Within r2SCAN, Bi4Nb2O11 (space group P-1) is found to have a conduction-band density-of-states effective mass of 3.3 m₀, a Nc at 300 K of 1.5e+20 cm⁻³, a CB1–CB2 separation of 0.39 eV, a hole effective mass mh* of 5.3 m₀, a valence band DOS mass of 8.4 m₀ and an effective density of states in the valence band at 300 K of 6.1e+20 cm⁻³.

Within r2SCAN, CrH6NaRb2 (space group Fm-3m) is found to have a conduction-band density-of-states effective mass of 0.97 m₀, a Nc at 300 K of 2.4e+19 cm⁻³, a gap to the next-higher conduction band in the same spin channel of 0.40 eV and an energy separation to the next valence band of the same spin of 0.00 eV.

C8H10N2O2 (space group P2_1) was studied in r2SCAN+rVV10, where its conduction-band density-of-states effective mass equals 15 m₀, its Nc at 300 K equals 1.5e+21 cm⁻³, its CB1–CB2 separation equals 0.00 eV, its hole effective mass mh* equals 6.1 m₀, its valence band DOS mass equals 5.5 m₀ and its effective density of states in the valence band at 300 K equals 3.2e+20 cm⁻³.

Within r2SCAN, H6IrLa (space group R-3m) is found to have a conduction-band density-of-states effective mass of 3.4 m₀, a Nc at 300 K of 1.6e+20 cm⁻³, a CB1–CB2 separation of 0.00 eV, a hole effective mass mh* of 7.8 m₀, a valence band DOS mass of 22 m₀ and an effective density of states in the valence band at 300 K of 2.6e+21 cm⁻³.

Within r2SCAN, I3O13TlV2 (space group Ima2) is found to have a conduction-band density-of-states effective mass of 4.0 m₀, a Nc at 300 K of 2e+20 cm⁻³, a CB1–CB2 separation of 0.02 eV, a hole effective mass mh* of 2.0 m₀, a valence band DOS mass of 4.1 m₀ and an effective density of states in the valence band at 300 K of 2.1e+20 cm⁻³.

Within r2SCAN+U+rVV10, NaPuVBr6 (space group P-31c) is found to have a conduction-band density-of-states effective mass of 22 m₀, a Nc at 300 K of 2.6e+21 cm⁻³, a gap to the next-higher conduction band in the same spin channel of 0.00 eV, a spin splitting between the conduction band edges of 1.66 eV, a valence band DOS mass of 24 m₀ and an effective density of states in the valence band at 300 K of 3e+21 cm⁻³.

CCoLi3O7P (space group P2_1/m) was studied in r2SCAN+U, where its conduction-band density-of-states effective mass equals 30 m₀, its Nc at 300 K equals 4e+21 cm⁻³, its gap to the next-higher conduction band in the same spin channel equals 0.00 eV, its valence band DOS mass equals 15 m₀, its effective density of states in the valence band at 300 K equals 1.4e+21 cm⁻³ and its energy separation to the next valence band of the same spin equals 0.02 eV.

Within r2SCAN, CsCuHfS3 (space group Cmcm) is found to have a conduction-band density-of-states effective mass of 2.4 m₀, a Nc at 300 K of 9.5e+19 cm⁻³, a CB1–CB2 separation of 0.00 eV, a hole effective mass mh* of 0.72 m₀, a valence band DOS mass of 1.5 m₀ and an effective density of states in the valence band at 300 K of 4.4e+19 cm⁻³.